First-principles data

When NNbTa (space group P3m1) is calculated with DFT (PBEsol), the lowest ω_opt(Γ) (< 0 if imaginary) is 137.1 cm⁻¹, the phonon-limited basal-plane resistivity at 300 K is 15.36 uOhm cm, the c-axis electron-phonon resistivity at 300 K is 11.89 uOhm cm, the λep is 0.457 and the mean free path le of conduction electrons at 300 K is 7.566 nm. When B1 SbSc (-0.5% equibiaxial strain in (110)) is calculated with MACE-MPA-0 (machine-learned potential), the lowest ω_opt(Γ) (< 0 if imaginary) is 196.2 cm⁻¹. When AlN (under uniaxial strain of -1.2% in the [1-100] direction) is calculated with MEAM (force field), the strain-induced change in total energy is 0.865 meV/atom and the uniaxial stress σ (positive in tension) is -2.197 GPa. When the GeSbZr (101) surface (space group Pnma) is calculated with RPBE, the DFT-RPBE adsorption energy E_ads of H is -0.35 eV, the CH3 adsorption energy (RPBE) is 0.57 eV and the DFT-RPBE adsorption energy of atomic hydrogen minus that of CH3 is -0.92 eV. We ran DFT (PBEsol) on ordered CdS0.4Se0.2Te0.4 (space group Cm) and found that its lattice parameter a is 7.524 Å, its unit-cell parameter b is 4.344 Å and its c-axis lattice parameter is 17.96 Å. When cryolite-type Na3YF6 (space group P21/c) is calculated with DFT (r2SCAN), the density is 3.22 g/cm^3, the energy relative to competing phases is 63 meV/atom and the atomisation energy per atom is 4.79 eV atom⁻¹. When SrPt2Sn2 (space group C2/m) is calculated with DFT (r2SCAN), the net magnetic moment μ is 0.00 μB/atom. When Ga2O3 (space group R-3) is calculated with DFT (PBEsol), the static k value is 14.5. In experiments on Ga2O3 (β, monoclinic, C2/m), the static permittivity is 10.